First-principles data

At the r2SCAN level, Nb2Pd3S8 in Pbam shows an energy above hull of 0.0 meV/atom, a cohesive energy of 4.58 eV/atom and a density of 4.67 g/cm³. According to PET-OMat-S (machine-learned potential), Hf2W in C2/m (remark: without LO-TO splitting) has a top optical phonon of 164 cm⁻¹. At the r2SCAN with spin–orbit coupling level, conduction electrons in BrCl (bromine(I) chloride) in Cmcm shows a Seebeck coefficient at 300 K (doping 1e+18 per cm³) of -671 μV/K, a Seebeck coefficient at 300 K (doping 1e+19 per cm³) of -474 μV/K, a Seebeck coefficient at 300 K (doping 1e+20 per cm³) of -285 μV/K and a Seebeck coefficient at 300 K (doping 1e+21 per cm³) of -142 μV/K. According to HSE06, I vacancy in C11H10Cu2I2N2S in P-1 (site 2i at 0.4 0.23 0.56) has a transition level above valence band (+1/0) of 2.19 eV and a transition level below conduction band (+1/0) of 0.59 eV.